{"compound": "MgMnSeTe", "space_group": "Pmm2, No. 25", "method": "GGA-PBEsol", "remark": "not the ground state", "volume of the conventional unit cell [Å³]": 113.4, "number of atoms in the cell": 4}
{"compound": "ordered CuTe0.5Se1.5", "space_group": "Cc, No. 9", "method": "r²SCAN", "unit cell volume (24 atoms) [Å³]": 559.8, "volume per atom [Å³]": 23.33}
{"compound": "Ac7CoN2", "space_group": "P-3m1", "method": "r²SCAN", "cell volume V [Å³]": 671.4, "number of formula units Z": 2}
{"compound": "aluminium sulfide", "space_group": "R-3, No. 148", "method": "GGA-PBEsol", "cell volume (hexagonal axes, Z = 6) [Å³]": 524.2}
{"compound": "LaScGa2", "space_group": "Amm2, No. 38", "method": "r²SCAN", "cell volume V (8 atoms) [Å³]": 195.8}
{"compound": "BaIn2", "space_group": "P6/mmm", "method": "GGA-PBEsol", "unit-cell volume (Z = 1) [Å³]": 96.68}
{"compound": "YNiZn4", "space_group": "R3m", "method": "HSE06", "unit cell volume (hexagonal axes, 18 atoms) [Å³]": 289.1}
{"compound": "Li2AgF5", "space_group": "C2/c", "method": "r2SCAN+rVV10", "unit-cell volume (32 atoms) [Å³]": 364.2}